Calculated properties

Task: estimate the r2SCAN result for CsK2PaF8 (I-4m2).
Answer: energy separation to the next conduction band 0.00 eV, hole effective mass m_h* 20 m_e, density of states effective mass of holes 24 m_e, 300 K effective density of valence-band states N_V 3e+21 cm⁻³ and energy spacing of the two uppermost valence bands 0.01 eV